Formula	Space group	Theory	Result
Mg4Ag5Al	P4/mmm	r²SCAN	modulus of elasticity in shear 32.3 GPa; Young's modulus E 85.0 GPa; Poisson's ratio (μ) 0.32; crystallographic density D<sub>x</sub> 6.26 g/cm3; inverse volume compressibility 76.9 GPa; universal anisotropy index A^U 3.3
vanadium antimonide (V<sub>5</sub>Sb<sub>4</sub>)	I4/m	r²SCAN	modulus of elasticity in shear 39 GPa; Young's modulus E 98 GPa
UPd5Al2	I4/mmm, #139	r²SCAN	modulus of elasticity in shear 52.1 GPa; Young's modulus E 140 GPa; Poisson's ratio (μ) 0.34; crystallographic density D<sub>x</sub> 10.6 g/cm3; inverse volume compressibility 149 GPa; universal anisotropy index A^U 0.17
intermetallic La<sub>2</sub>MnIr<sub>2</sub>	Immm	r²SCAN	modulus of elasticity in shear 23.1 GPa; Young's modulus E 64.3 GPa; Poisson's ratio (μ) 0.39; crystallographic density D<sub>x</sub> 10.7 g/cm3; inverse volume compressibility 97.7 GPa; universal anisotropy index A^U 1.1